Computed values

Ni₂PdGa₃ in P4/mmm, #123; DFT-r2SCAN; mean Bader atomic volume of nickel 12.2 Å^3; mean Bader atomic volume of palladium 16.4 Å^3; mean Bader atomic volume of gallium 12.0 Å^3
FeRhTeO6 in P42nm; r2SCAN+U; mean Bader atomic volume of iron 7.5 Å^3; mean Bader atomic volume of rhodium 11.7 Å^3; mean Bader atomic volume of tellurium 8.8 Å^3; mean Bader atomic volume of oxygen 11.6 Å^3
Ni₅In₃Ge₂ in Cmcm, #63; DFT-r2SCAN; mean Bader atomic volume of nickel 12.4 Å^3; mean Bader atomic volume of indium 17.7 Å^3; mean Bader atomic volume of germanium 15.9 Å^3
Zr₂IrPdCu₂Al₂ in P4̄m2, #115; DFT-r2SCAN; mean Bader atomic volume of zirconium 12.9 Å^3; mean Bader atomic volume of iridium 27.0 Å^3; mean Bader atomic volume of palladium 22.8 Å^3; mean Bader atomic volume of copper 15.5 Å^3; mean Bader atomic volume of aluminum 9.4 Å^3
Sc₄PdC₂ in Cmcm, #63; DFT-r2SCAN; mean Bader atomic volume of scandium 11.4 Å^3; mean Bader atomic volume of palladium 30.1 Å^3; mean Bader atomic volume of carbon 18.9 Å^3
Nb₆PdPt in I4/mmm, #139; DFT-r2SCAN; mean Bader atomic volume of niobium 16.1 Å^3; mean Bader atomic volume of palladium 19.2 Å^3; mean Bader atomic volume of platinum 22.5 Å^3
Y₆As₃P₂Se in C2/m, #12; DFT-r2SCAN; mean Bader atomic volume of yttrium 15.4 Å^3; mean Bader atomic volume of arsenic 33.1 Å^3; mean Bader atomic volume of phosphorus 31.8 Å^3; mean Bader atomic volume of selenium 31.8 Å^3
SrLaAuTe₃ in Pnma, #62; r2SCAN+rVV10; mean Bader atomic volume of strontium 20.8 Å^3; mean Bader atomic volume of lanthanum 22.6 Å^3; mean Bader atomic volume of gold 26.8 Å^3; mean Bader atomic volume of tellurium 40.9 Å^3